First-principles data

crystal, symmetry, theory, calculated gap of one spin [eV]
GdCu3Mn4O12, Im-3, hybrid DFT (HSE06), 3.37
LuCmN2, R-3m, hybrid DFT (HSE06), 1.80
Ba4CaNb3O12, Im-3m, hybrid DFT (HSE06), 4.31
CuRuO3, Im-3, hybrid DFT (HSE06), 2.69
Li4U3TiS8, R-3m, hybrid DFT (HSE06), 3.32
Bi3CuO6, Cmc21, hybrid DFT (HSE06), 1.74
Ag6PuF12, R-3, hybrid DFT (HSE06), 3.84
Y5Ge2O12, C2/m, hybrid DFT (HSE06), 5.86